DFT results

| Compound | Space group | Functional | G0W0/HSE06 lowest spin-allowed direct bandgap [eV] | Spin splitting of the conduction band edge (HSE06+G0W0) [eV] | G0W0 quasiparticle band gap with an HSE06 starting point [eV] | VBM spin splitting (G0W0, HSE06 starting point) [eV] |
|---|---|---|---|---|---|---|
| Li2CoMn3O8 | R-3m | G₀W₀@HSE06 | 2.11 | 0.24 | 2.06 | 0.36 |